We ran r²SCAN on CuInCr4S8 (space group No. 216) and found that its bulk over shear modulus is 2.24, its longitudinal sound speed is 5.92 km/s, its transverse sound speed is 3.13 km/s, its mean sound speed is 3.50 km/s, its Debye temperature is 396 K and its minimum lattice thermal conductivity is 0.98 W/(m K).